First-principles data

With r²SCAN, we obtain for BaCdPb (space group P63/mmc) a total magnetic moment of 0.00 μB/formula unit.